According to r²SCAN+rVV10, Cd3BeS4 in I-42m has a total magnetic moment of 0.00 μB/formula unit.

According to DFT-r2SCAN, Cs2MnS2 in Ibam has a total magnetic moment of 0.00 μB/formula unit.

According to r²SCAN+rVV10, HLiS in Ama2 has a total magnetic moment of 0.00 μB/formula unit.

At the DFT (LDA) level, FePTa in Pnma shows a total magnetic moment of 0.00 μB/formula unit.

According to DFT-HSE06, CCaO3 in P3221 has a total magnetic moment of 0.00 μB/formula unit.

At the vdW-DF3-opt2 level, rhodochrosite (CMnO3) (remark: in its own antiferromagnetic order) shows a total magnetic moment of 0.00 μB/formula unit.

At the DFT (LDA) level, Co3Cu3NiZn in P-6m2 (remark: another spin order may be lower) shows a total magnetic moment of 5.03 μB/formula unit.

At the DFT-r2SCAN level, C2PSnV4 in P-6m2 shows a total magnetic moment of 0.00 μB/formula unit.